Calculated properties

At the DFT-r2SCAN level, rhombohedral calcium indium zirconium oxide CaIn₂ZrO₆ (R3) shows an average electron effective mass of 0.41 m_0. According to DFT-r2SCAN, Li2AgRuCl8 (P2/m) has an average electron effective mass of 4.00 m_0. According to r2SCAN+rVV10, cubic Hg₃Se₂Cl₂ (I2₁3) has an average electron effective mass of 0.32 m_0. At the DFT-r2SCAN level, monoclinic CaZnGe₂O₆ (C2/c) shows an average electron effective mass of 0.39 m_0. Measurements on ZnO (phase not stated) find an electron mass of 0.24 m_e (single crystal, bare mass, above LO phonon frequency, Faraday effect). At the DFT-r2SCAN level, hexagonal ZnO (zinc(II) oxide) (P6₃mc) shows an average electron effective mass of 0.20 m_0. According to DFT-r2SCAN, orthorhombic bismuth copper hafnium sulfide BiCuHfS₄ (Imma) has an average electron effective mass of 0.36 m_0. According to r2SCAN+rVV10, monoclinic strontium calcium tin sulfide Sr₂CaSnS₄ (P2/m) has an average electron effective mass of 0.46 m_0. At the r2SCAN+rVV10 level, CsKUS3 (C2/c) shows an average electron effective mass of 11.00 m_0. According to TASK, trigonal ordered HgBe₂S₁.₅Se₁.₅ (P3m1) has an average electron effective mass of 0.34 m_0. At the PBEsol+D3(BJ) level, tetragonal potassium gallium tin sulfide KGaSnS₄ (I4̄) shows an average electron effective mass of 0.43 m_0. At the DFT-HSE06 level, orthorhombic ordered CaS₀.₂Se₀.₈ (Immm) (remark: doubtful) shows an average electron effective mass of 0.38 m_0. According to r2SCAN+rVV10, orthorhombic Hg(NH₂)Cl (mercuric amidochloride) (Pmma) has an average electron effective mass of 0.56 m_0. At the DFT-PBEsol level, InGaAlSb2As (Cc) shows an average electron effective mass of 0.03 m_0. According to OFR2, tetragonal ordered Al₀.₂Ga₀.₈N (I4/m) (remark: doubtful) has an average electron effective mass of 0.26 m_0. According to r2SCAN+U, LaMnO4 (I41/amd) has an average electron effective mass of 5.90 m_0. According to DFT-PBEsol, rhombohedral ordered Sr₀.₅Ca₀.₅O (R3̄m) (biaxial ε_∥ = +2%, (0001) plane) has an average electron effective mass of 0.53 m_0.